{"compound": "1L-ZrSe2 in contact with Ru(0001)", "method": "r²SCAN+rVV10", "unrelaxed work of adhesion [J/m²]": 1.64, "monolayer–substrate separation [angstrom]": 2.29, "WF of the contact [eV]": 5.01, "VL shift on addition of the two-dimensional layer [eV]": 0.0611}
{"compound": "1L-MoSSe (S side down) in contact with Co(0001)", "method": "r²SCAN+rVV10", "unrelaxed work of adhesion [J/m²]": 1.29, "monolayer–substrate separation [angstrom]": 2.15, "WF of the contact [eV]": 5.13, "VL shift on addition of the two-dimensional layer [eV]": -0.904}
{"compound": "1L-MoSe2 in contact with Mg(10-10)", "method": "r²SCAN+rVV10", "unrelaxed work of adhesion [J/m²]": 0.552, "monolayer–substrate separation [angstrom]": 2.57, "WF of the contact [eV]": 3.76}
{"compound": "1L-SnSe in contact with RhTe2", "method": "r²SCAN+rVV10", "unrelaxed work of adhesion [J/m²]": 0.422, "monolayer–substrate separation [angstrom]": 3.18, "WF of the contact [eV]": 5.19, "VL shift on addition of the two-dimensional layer [eV]": -0.529}
{"compound": "1L-ZrSe3 in contact with Zn(0001)", "method": "r²SCAN+rVV10", "remark": "the sheet didn't stay whole", "unrelaxed work of adhesion [J/m²]": 0.992, "monolayer–substrate separation [angstrom]": 2.879, "WF of the contact [eV]": 4.305, "VL shift on addition of the two-dimensional layer [eV]": 0.872}
{"compound": "1L-ZrSe3 in contact with TaN(110)", "method": "r²SCAN+rVV10", "remark": "the sheet didn't stay whole", "unrelaxed work of adhesion [J/m²]": 4.471, "monolayer–substrate separation [angstrom]": 2.148, "WF of the contact [eV]": 4.393, "VL shift on addition of the two-dimensional layer [eV]": 0.501}
{"compound": "1L-ZrNCl in contact with MoSi2(110)", "method": "r²SCAN+rVV10", "unrelaxed work of adhesion [J/m²]": 0.389, "monolayer–substrate separation [angstrom]": 3.309, "WF of the contact [eV]": 4.191, "VL shift on addition of the two-dimensional layer [eV]": 0.519}
{"compound": "1L-GaS in contact with RuAl(110)", "method": "r²SCAN+rVV10", "unrelaxed work of adhesion [J/m²]": 1.328, "monolayer–substrate separation [angstrom]": 2.354, "WF of the contact [eV]": 4.840, "VL shift on addition of the two-dimensional layer [eV]": -0.435}
{"compound": "1L-MoSe2 in contact with TiN(100)", "method": "r²SCAN+rVV10", "unrelaxed work of adhesion [J/m²]": 0.874, "monolayer–substrate separation [angstrom]": 2.89, "WF of the contact [eV]": 2.81, "VL shift on addition of the two-dimensional layer [eV]": 1.23}
{"compound": "1L-MoTe2 in contact with W(100)", "method": "r²SCAN+rVV10", "remark": "the sheet didn't stay whole", "unrelaxed work of adhesion [J/m²]": 2.21, "monolayer–substrate separation [angstrom]": 2.40, "WF of the contact [eV]": 4.21, "VL shift on addition of the two-dimensional layer [eV]": 0.0886}
{"compound": "1L-PbI2 in contact with ZrN(100)", "method": "r²SCAN+rVV10", "remark": "the sheet didn't stay whole", "unrelaxed work of adhesion [J/m²]": 1.79, "monolayer–substrate separation [angstrom]": 2.98, "WF of the contact [eV]": 2.23, "VL shift on addition of the two-dimensional layer [eV]": 2.87}